Computed values

Ga2ZrI6 in R-3 by r2SCAN+D4 => barrier height for layer gliding 1.53 meV Å⁻², sliding barrier ΔE<sub>slide</sub> (larger value if there are two inequivalent gaps) 1.53 meV Å⁻²
HgCuBaF<sub>6</sub> in C2 by r2SCAN => magnetization 0.077 T
SnCaSiO<sub>5</sub> in C2/c by r2SCAN => Froehlich coupling parameter of the electron polaron 3.02, polaronic binding energy of a conduction electron 151 meV, effective mass of the electron polaron 0.83 mₑ, Fröhlich coupling constant α for holes 8.26, effective LO phonon energy ħω_LO 48 meV
wurtzstannite copper zinc silicon selenide by GW (G0W0 from r2SCAN) => calculated largest E<sub>g</sub> near the Fermi energy 1.200 eV, calculated E<sub>gap</sub> (HOMO-LUMO) 1.200 eV; vs lab value: band gap = 2.2 eV (orthorhombic, wurtzite-derived)
LiMnCrO4 in Imma by r2SCAN+U => B/G 1.81, compressional wave velocity 7.55 km/s, S-wave velocity V<sub>S</sub> 4.26 km/s, Debye-averaged speed of sound 4.74 km/s, Θ<sub>D</sub> 658 K, glass limit of κ<sub>lat</sub> 1.9 W/(m K)
La2Pt6P3 in I41/amd by r2SCAN => V<sub>zz</sub>(La) 4.93 ×10²¹ V/m², asymmetry parameter η of the La EFG tensor 0.68, La quadrupolar coupling magnitude 24.6 MHz, highest nuclear quadrupole resonance frequency of lanthanum 5.00 MHz
MgCu2-type Os<sub>2</sub>Pr by r2SCAN (remark: 4f moments left out) => net magnetization 0.00 μB/atom; vs lab value: Os2Pr (P63/mmc): saturation moment per atom = 0.487 μB
Ir3Zn in Imm2, (100) surface, 4.1 Å film by LDA => density of states N(E) averaged over approximately E<sub>F</sub> ± 0.2 eV 1.452 states/eV per atom
Ru<sub>2</sub>MnHf in P4/mmm by r2SCAN (remark: metallic, and in good metals electrons carry most of the heat) => B/G 1.87, compressional wave velocity 5.39 km/s, S-wave velocity V<sub>S</sub> 3.01 km/s, Debye-averaged speed of sound 3.35 km/s, Θ<sub>D</sub> 403 K, glass limit of κ<sub>lat</sub> 1.0 W/(m K)
ordered SnSe<sub>0.5</sub>S<sub>1.5</sub> in Cm by HSE06 + SOC => intrinsic conductivity normalised by the scattering time τ along the axis of highest σ at 900 K 0.00047 ×10¹⁸ per Ω m s, undoped electrical conductivity over relaxation time along the second principal axis at 900 K 0.00030 ×10¹⁸ per Ω m s, undoped conductivity-to-relaxation-time ratio in the third most conductive principal direction at 900 K 9.3e-05 ×10¹⁸ per Ω m s
GaGeN4P in R3, no. 146 by r2SCAN => density 4.75 g/cm3, signed distance to the hull of all other phases (positive above) -75 meV/atom, crystal binding energy relative to isolated atoms 4.66 eV atom⁻¹
DyFeO3 in Pnma by r2SCAN+U (remark: 4f moments left out) => net magnetization 0.00 μB/atom
CdNdFrSe<sub>3</sub> in Cmcm by HSE06 (remark: 4f levels left out) => calculated bandgap energy 2.87 eV
cubic CuBr(110)/tetragonal CuInSe<sub>2</sub>(110) junction by r2SCAN+rVV10 (remark: not checked against measurements) => VBM of CuBr relative to CuInSe<sub>2</sub> 0.17 eV, CBM of CuBr relative to CuInSe<sub>2</sub> 1.03 eV
NbTaCSe<sub>2</sub>, sheet, 2L, parallel, top-layer Se over bottom-layer Nb by rev-vdW-DF2 => interlayer binding energy of the bilayer 0.395 J m⁻²
Rh<sub>5</sub>Mg<sub>2</sub>GeB<sub>2</sub> in P4/mbm by r2SCAN => imaginary part of the interband dielectric function at 0.5 eV 47, imaginary part of the interband dielectric function at 0.75 eV 45, imaginary part of the interband dielectric function at 1 eV 29, imaginary part of the interband dielectric function at 1.25 eV 24, imaginary part of the interband dielectric function at 1.5 eV 20, imaginary part of the interband dielectric function at 2 eV 17
Ti<sub>2</sub>GdO<sub>5</sub> in Pbam by r2SCAN+U => heat capacity per unit mass at constant volume and 298 K 0.458 J/g·K
Ga<sub>2</sub>TeSe<sub>4</sub> in I4/m, under uniaxial strain of +1% in the [001] direction by r2SCAN => hole effective mass (harmonic mean over directions) 1.089 mₑ, strain energy E<sub>s</sub> 0.590 meV/atom, uniaxial tensile stress (negative in compression) 0.771 GPa
W<sub>3</sub>V<sub>4</sub> in R-3m by MACE-MPA-0 (machine-learned potential) (remark: without LO-TO splitting) => highest-frequency Γ mode without LO–TO splitting 251 cm-1
AlCaNaF<sub>6</sub> in P321 by r2SCAN (remark: signs depend on the cell's orientation) => purely electronic Pockels coefficient r11 -0.28 pm/V, purely electronic Pockels coefficient r41 0.00 pm/V
C<sub>2</sub>H<sub>4</sub>CdIN<sub>5</sub> in P2<sub>1</sub>/c by r2SCAN+rVV10 => G-modulus 7.4 GPa, Young's modulus 19.6 GPa, ν 0.33, density 3.21 g/cm3, bulk modulus of elasticity 18.8 GPa, A^U 3.2
Mo<sub>2</sub>U<sub>4</sub>Na<sub>3</sub>CsO<sub>20</sub> in P-1 by r2SCAN shifted to the HSE06 gap => refractive index n (λ → ∞) 1.93, clamped-ion dielectric permittivity ε(∞) 3.74, refractive index at 589 nm 1.99, optical birefringence (λ → ∞) 0.044, birefringence at a wavelength of 589 nm 0.024, V-number 22
manganocolumbite (manganese niobate) by r2SCANh (remark: in its own antiferromagnetic order) => net magnetization 0.00 μB/atom
Ga<sub>3</sub>O<sub>7</sub>P in R3m by r2SCAN (remark: signs depend on the cell's orientation) => linear electro-optic coefficient r<sub>13</sub> 0.69 pm/V, linear electro-optic coefficient r<sub>51</sub> 0.59 pm/V, linear electro-optic coefficient r<sub>22</sub> 0.46 pm/V, linear electro-optic coefficient r<sub>33</sub> 0.30 pm/V
CdZn<sub>5</sub>Te<sub>6</sub> in P31m by r2SCAN+D3(BJ)-ATM+SOC => volume 29.2 A^3/atom
Rb<sub>2</sub>SnI<sub>6</sub>O<sub>18</sub> in R-3, at a temperature of 600 K by r2SCAN => median free path of the heat carriers 6.6 nm, median group velocity of heat-carrying phonons 1.9 km/s, median τ<sub>ph</sub> (heat carriers) 3.1 ps
V<sub>3</sub>NbIr<sub>4</sub> in I4/mmm by PBEsol => softest optical mode frequency at q = 0 (negative if unstable) 78.04 cm-1
cubic Al(111)/orthorhombic Cr<sub>3</sub>C(001) stack by r2SCAN+rVV10 => separation work 4.07 J m⁻², shortest interatomic distance across the interface 2.44 Å, work function difference (Al minus Cr<sub>3</sub>C) -0.352 eV
SnCu<sub>5</sub>Pt<sub>6</sub> in Immm by r2SCAN+rVV10 => E<sub>form</sub> -0.27 eV atom⁻¹
Zr6CN5 in C2/m by r2SCAN => optical absorption per unit volume of a small spherical particle in water between 400 and 700 nm 54 μm²/μm³, optical absorption per unit volume of a small spherical particle in water between 700 and 1350 nm 1.1 μm²/μm³
BeZn2Se2Te in P3m1 by HSE06 => calculated lowest direct band-gap energy E<sub>dir</sub> 2.366 eV
cubic Cu(100)/orthorhombic ScAlN<sub>2</sub>(010) [wurtzite (10-10)] stack by r2SCAN+rVV10 (remark: this method failed a lab check: work of separation) => separation work 2.11 J m⁻²